Computed values

## ordered CaTe0.2Se0.8 (No. 87), (0 0 1) face, terminated by Ca5TeSe4 over Ca5TeSe4, from the bulk band edges
HSE06 hybrid DFT results
CBM depth below vacuum: 2.34 eV

## Ga2MgO8V3 (No. 12), (1 1 0) face, terminated by Ga over 3 O, from the bulk band edges
HSE06 hybrid DFT results
CBM depth below vacuum: 3.69 eV

## orthorhombic CaO3Sn, (0 0 1) face, terminated by 2 O over O, from the bulk band edges
HSE06 hybrid DFT results
CBM depth below vacuum: 3.30 eV

## O6SnSr4 (No. 167), (02-21) face, terminated by O (out of Sr2O2) over O and Sr, from the bulk band edges
r2SCAN meta-GGA results
CBM depth below vacuum: 1.57 eV

## ordered In0.875Ga0.125Se, two-dimensional (2D) nanosheet
r2SCAN meta-GGA results
remark: doubtful
CBM depth below vacuum: 4.29 eV

## Cu2LaO4 (No. 88), (2 1 1) face, terminated by Cu over O, from the bulk band edges
HSE06 hybrid DFT results
CBM depth below vacuum: 3.35 eV

## Ag2HgSe3SiTe (No. 8), (0 1 0) face, 4.2 Å film
HISS+SOC results
CBM depth below vacuum: 3.41 eV

## GaB2P3 (Imm2), (100) surface, 5.1 Å film
r²SCAN+SOC results
CBM depth below vacuum: 5.67 eV

## MgS (No. 160), (11-20) face, terminated by MgS over MgS, from the bulk band edges
HSE06 hybrid DFT results
CBM depth below vacuum: 2.70 eV

## Na5Cl4Br (C2/m), (110) surface, 3.8 Å film
DFT-LDA results
CBM depth below vacuum: 2.71 eV

## BrCa2FeO3 (No. 129), two-dimensional (2D) nanosheet, 1 layer
HSE06+D3(BJ) results
remark: not the ground state; doubtful
CBM depth below vacuum: 4.38 eV

## IrO9V3 (No. 15), (1 0 -1) face, terminated by O over O, from the bulk band edges
HSE06 hybrid DFT results
CBM depth below vacuum: 5.94 eV

## Ba6F26Mg7 (No. 71), (0 1 1) face, terminated by 2 F (out of BaF2) over 2 Mg, from the bulk band edges
HSE06 hybrid DFT results
CBM depth below vacuum: 0.37 eV

## Mg3MoN3 (No. 63), (0 0 1) face, terminated by Mg3MoN3 over Mg3MoN3, from the bulk band edges
HSE06 hybrid DFT results
CBM depth below vacuum: 3.29 eV

## RbNa4I5 (C2/m), (010) surface, 6.9 Å film
DFT (PBEsol) results
CBM depth below vacuum: 2.28 eV

## Ba2CoCu2O2S2 (No. 139), (1 0 5) face, terminated by a half layer of O over Cu, from the bulk band edges
HSE06 hybrid DFT results
CBM depth below vacuum: 1.77 eV

## chalcopyrite GaAs0.5P0.5, (1 1 0) face, terminated by Ga2AsP over Ga2AsP, from the bulk band edges
r2SCAN meta-GGA results
CBM depth below vacuum: 3.65 eV

## Ga2SiSe (I-42d), (110) surface, 10.0 Å film
r²SCAN+rVV10 results
CBM depth below vacuum: 4.27 eV

## ZrS3 (P21/m), (101) surface, ending in S over ZrS, S and S, from the bulk band edges
HSE06 hybrid DFT results
CBM depth below vacuum: 4.34 eV

## AsMnO8Y2 (No. 119), (1 0 0) face, 10.6 Å film
optPBE-vdW results
CBM depth below vacuum: 5.16 eV

## La2MoN4 (No. 14), (0 1 0) face, terminated by N over La and LaN2, from the bulk band edges
HSE06 hybrid DFT results
CBM depth below vacuum: 1.15 eV

## Sr2MoO4 (Pbca), (001) surface, ending in half a plane of O over O, Sr2Mo, O, 2 O and O, from the bulk band edges
r²SCAN+U results
CBM depth below vacuum: 2.70 eV

## NaICl2 (P63/mmc), (11-20) surface, 10.9 Å film
HSEsol results
CBM depth below vacuum: 3.95 eV

## BiSbTe3 (No. 31), two-dimensional (2D) nanosheet, 2 layers
vdW-DF-cx results
CBM depth below vacuum: 4.29 eV